Simulation summary

formula & space group & theory & result \\
\hline
monoclinic MoHfTiSi6 & P2 & WC & unit cell volume 129.2 Å³; number of atoms in the cell 9; volume per atom 14.35 Å³ \\
tetragonal Cu2CaO2 & I4_1/amd & r2SCAN & unit cell volume (20 atoms) 262.3 Å³ \\
Hf3InCN & P-3m1 & r2SCAN & unit cell volume (12 atoms) 185.3 Å³; volume per atom 15.44 Å³ \\
tetragonal Cr5Ge3 & I4/mcm & RPBE & unit cell volume 437.8 Å³; number of atoms in the cell 32; volume per atom 13.68 Å³ \\
NaLaAuBi & F-43m & r2SCAN & unit cell volume 443.3 Å³; number of formula units Z 4 \\
orthorhombic Cu2TlCsBr4 & I222 & PET-OMAD-S (machine-learned potential) & unit cell volume 527.2 Å³; number of atoms in the cell 16 \\
tetragonal Zn3PdRh2 & P4/mmm & r2SCAN+D3(BJ)-ATM & unit cell volume 80.28 Å³; number of atoms in the cell 6; volume per atom 13.38 Å³ \\
orthorhombic WGeSi & Cmcm & MACE-MPA-0 (machine-learned potential) & unit cell volume 172.2 Å³; number of formula units Z 4; volume per atom 14.35 Å³ \\
trigonal Ti2HfSrBa2O9 & P3m1 & WC & unit cell volume 193.6 Å³; number of formula units Z 1 \\
trigonal SnHfS2Se2 & P-3m1 & r2SCAN+rVV10 & unit cell volume 144.2 Å³; number of atoms in the cell 6; volume per atom 24.04 Å³ \\
cubic MgSrCs2Br6 & Fm-3m & CAM-B3LYP & unit cell volume (Z = 4) 1476 Å³ \\
tetragonal Ru4NbTi3 & P4/mmm & r2SCAN & unit cell volume (8 atoms) 117.9 Å³ \\